First-principles data

| Compound | Space group | Functional | Result |
|---|---|---|---|
| Li6O2Te | Fd-3m | DFT (r2SCAN) | volume of the conventional unit cell (Z = 8) 943.9 Å³ |
| Cs2AgF4 | Cmce | r2SCAN+rVV10 | volume of the conventional unit cell (Z = 4) 577.1 Å³ |
| Co2NiSn | F-43m | DFT-LDA | volume of the conventional unit cell (16 atoms) 194.3 Å³; volume per atom 12.14 Å³ |
| LaY2ScO6 | P3m1 | DFT (PBE) | volume of the conventional unit cell (10 atoms) 138.4 Å³ |
| AgIBr2 | C2/m | PET-OMAD-S (machine-learned potential) | volume of the conventional unit cell 238.8 Å³; number of formula units Z 2 |
| Mg3Sn7 | C2/m | DFT (r2SCAN) | volume of the conventional unit cell 502.8 Å³; number of atoms in the cell 20 |
| CrAsO4 | Cmcm | DFT (r2SCAN) | volume of the conventional unit cell (Z = 4) 265.9 Å³ |
| ScAlWO6 | P-31c | DFT (PBEsol) | volume of the conventional unit cell (Z = 2) 186.9 Å³; volume per atom 10.38 Å³ |
| Ba2SrCo3O6 | C2 | rigid-ion Morse (force field) | volume of the conventional unit cell (24 atoms) 399.1 Å³ |
| AcNbO4 | I4_1/a | DFT (r2SCAN) | volume of the conventional unit cell (24 atoms) 367.2 Å³ |
| Zn2SeTe | P-4m2 | DFT-LDA | volume of the conventional unit cell 96.18 Å³; number of formula units Z 1 |
| Ag3Cu9Sn4 | Pm | RPBE | volume of the conventional unit cell (16 atoms) 265.5 Å³ |
| InGaAs2 | I-42d | r2SCAN+rVV10 | volume of the conventional unit cell 402.2 Å³; number of formula units Z 4 |
| IrRh3Al12 | Imm2 | DFT (r2SCAN) | volume of the conventional unit cell (32 atoms) 485.9 Å³; volume per atom 15.18 Å³ |
| HfP2O6Cl2 | P-3m1 | SCAN+rVV10 | volume of the conventional unit cell 169.1 Å³; number of atoms in the cell 11; volume per atom 15.38 Å³ |
| pyrite-type OsS2 | - | optB88-vdW | volume of the conventional unit cell (Z = 4) 184.2 Å³; volume per atom 15.35 Å³ |
| chalcopyrite TlCuSe2 | - | rVV10 | volume of the conventional unit cell (Z = 4) 434.9 Å³ |
| TiCoCuNi | F-43m | DFT-LDA | volume of the conventional unit cell 180.7 Å³; number of atoms in the cell 16 |
| Ag2NiSn | P4/mmm | DFT (r2SCAN) | volume of the conventional unit cell (4 atoms) 66.33 Å³; volume per atom 16.58 Å³ |
| Mn2Pd3Au6 | C2/m | DFT (r2SCAN) | volume of the conventional unit cell 359.0 Å³; number of atoms in the cell 22 |
| Ca3RhC4 | C2/m | DFT (r2SCAN) | volume of the conventional unit cell 256.8 Å³; number of formula units Z 2; volume per atom 16.05 Å³ |
| Ba2TaN3 | C2/c | HSE06+D3 | volume of the conventional unit cell (Z = 8) 925.0 Å³ |
| ScIn2AlO6 | Cm | MACE-MPA-0 (machine-learned potential) | volume of the conventional unit cell (20 atoms) 261.4 Å³ |
| Cs2SnCl3Br | I4mm | DFT-LDA | volume of the conventional unit cell 495.1 Å³; number of formula units Z 2 |
| V2C | P-3m1 | DFT (PBEsol) | volume of the conventional unit cell (3 atoms) 31.96 Å³; volume per atom 10.65 Å³ |
| rhombohedral B4C | - | DFT (PBE) | volume of the conventional unit cell (hexagonal axes, 45 atoms) 333.9 Å³ |
| ErInCu4 | F-43m | DFT (r2SCAN) | volume of the conventional unit cell 364.9 Å³; number of formula units Z 4 |
| Hf2Zr3Ge4 | P21/c | DFT (r2SCAN) | volume of the conventional unit cell 343.1 Å³; number of formula units Z 2 |
| lonsdaleite (C) | P6_3/mmc | DFT (PBEsol) | volume of the conventional unit cell (4 atoms) 22.45 Å³ |
| BeHgSn2As4 | I-4 | DFT (r2SCAN) | volume of the conventional unit cell (Z = 2) 402.6 Å³; volume per atom 25.16 Å³ |
| LiBGeO4 | I-4 | PET-OMat-S+D3(BJ) (machine-learned potential) | volume of the conventional unit cell (Z = 2) 141.0 Å³; volume per atom 10.07 Å³ |
| PtNi3Si4 | Pm | PET-OMat-S (machine-learned potential) | volume of the conventional unit cell 207.6 Å³; number of formula units Z 2; volume per atom 12.98 Å³ |